First-principles data

Within PBEsol, Y3Sc2InN6 (space group P3m1) is found to have a cell volume (Z = 1) of 155.5 Å³.
Within r2SCAN, Ca8Nb7VO24(O2)4 (space group P1) is found to have a cell volume of 669.1 Å³ and a number of atoms in the cell of 48.
Mn5Co (space group Amm2) was studied in MEAM (force field), where its cell volume equals 145.2 Å³ and its number of atoms in the cell equals 12.
CuZnBS3 (space group Cc) was studied in r2SCAN, where its cell volume (Z = 4) equals 380.2 Å³ and its volume per atom equals 15.84 Å³.
Within r2SCAN, NiPdSn8 (space group C222) is found to have a cell volume of 469.8 Å³, a number of formula units Z of 2 and a volume per atom of 23.49 Å³.
Within PBEsol, Al2In2NPAs2 (space group Aem2) is found to have a cell volume of 676.0 Å³ and a number of atoms in the cell of 32.
beta-Sn was studied in LDA, where its cell volume equals 104.1 Å³ and its number of atoms in the cell equals 4.
Within PBEsol, Si-II is found to have a cell volume of 60.34 Å³, a number of atoms in the cell of 4 and a volume per atom of 15.09 Å³.
Within r2SCAN+D4, Mg2Cd3S5 (space group R-3m) is found to have a cell volume (hexagonal axes) of 571.1 Å³ and a number of formula units Z of 3.
Within r2SCAN, HgGa2S4 (space group P-42m) is found to have a cell volume of 160.0 Å³, a number of atoms in the cell of 7 and a volume per atom of 22.85 Å³.
YPd6Al (space group P4/mmm) was studied in PBEsol, where its cell volume equals 124.0 Å³, its number of formula units Z equals 1 and its volume per atom equals 15.50 Å³.
Within PBE, Ti4Mo2AlSn (space group R-3m) is found to have a cell volume (hexagonal axes) of 398.5 Å³ and a number of atoms in the cell of 24.
Within SevenNet-0 (machine-learned potential), Ti3Al5 (space group Cmmm) is found to have a cell volume (16 atoms) of 257.1 Å³.
Within r2SCAN, Ti3InN (space group Cmmm) is found to have a cell volume of 305.4 Å³ and a number of formula units Z of 4.
Ni2CuSn (space group F-43m) was studied in PBEsol, where its cell volume equals 206.2 Å³, its number of formula units Z equals 4 and its volume per atom equals 12.89 Å³.
Within PBEsol, AgCuTl2S4 (space group I-42m) is found to have a cell volume (Z = 2) of 372.4 Å³.